Calculated properties

Compound  Symmetry  Theory  Result
Hf₄TiCr  Amm2  GGA-PBEsol  unit cell volume 227.5 Å³; number of formula units Z 2
Ga5AlP5As  P3m1  GGA-PBEsol  unit cell volume (Z = 1) 246.8 Å³
BaGa₂Si₂O₈  P2₁/c  r²SCAN  unit cell volume 771.7 Å³; number of atoms in the cell 52
InIrF₆  R3̄  r²SCAN  unit cell volume (hexagonal axes, 24 atoms) 318.7 Å³
LiPaO₃  R3c  GGA-PBEsol  unit cell volume (hexagonal axes) 389.7 Å³; number of formula units Z 6
FeIr2  C2/m  r²SCAN  unit cell volume (Z = 4) 163.0 Å³
Hf₃In₂B₄  P6̄m2  r²SCAN  unit cell volume (Z = 1) 128.2 Å³
wurtzite GaAs  P63mc  PET-OMat-S (machine-learned potential)  unit cell volume (4 atoms) 95.25 Å³